DFT results

r²SCAN+rVV10 gives P63/m Si3N4(10-10) on P-421m BaSe3(101) an ideal work of separation (W_sep) of 1.62 J m-2, a minimum distance across the interface d_min of 1.84 angstrom and a dipole potential step across the interface of 2.16 eV.
r²SCAN+rVV10 gives the cubic BaF2 (110)/half-Heusler NbFeSb (110) interface an ideal work of separation (W_sep) of 0.96 J m-2, a minimum distance across the interface d_min of 2.12 angstrom and a dipole potential step across the interface of -2.35 eV.
r²SCAN+rVV10 gives the hexagonal InN (10-10)/orthorhombic Pb3O4 (110) interface an ideal work of separation (W_sep) of 1.35 J m-2, a minimum distance across the interface d_min of 2.15 angstrom and a dipole potential step across the interface of 0.51 eV.
r²SCAN+rVV10 gives the monoclinic MoTe2 (001)/body-centered cubic W (110) interface an ideal work of separation (W_sep) of 1.64 J m-2, a minimum distance across the interface d_min of 2.69 angstrom and a contact potential difference Φ(MoTe2) − Φ(W) of -0.317 eV.
r²SCAN+rVV10 gives the cubic Fe (110)/tetragonal Sm2O2Te (103) interface (remark: this method failed a lab check: work of separation) an ideal work of separation (W_sep) of 1.74 J m-2.
r²SCAN+rVV10 predicts that the tetragonal Ba2CaWO6 (112)/monoclinic TiS3 (001) interface has an ideal work of separation (W_sep) of 0.52 J m-2, a minimum distance across the interface d_min of 1.64 angstrom and a dipole potential step across the interface of -1.70 eV.
r²SCAN+rVV10 predicts that the bixbyite Dy2O3 (110)/sillenite-type Bi12GeO20 (110) interface has an ideal work of separation (W_sep) of 1.32 J m-2, a minimum distance across the interface d_min of 2.18 angstrom and a dipole potential step across the interface of -0.67 eV.
r²SCAN+rVV10 predicts that R-3m Ti5Al2C3(0001) on Pna21 MgSiN2(010) (remark: this method failed a lab check: work of separation) has an ideal work of separation (W_sep) of 3.16 J m-2.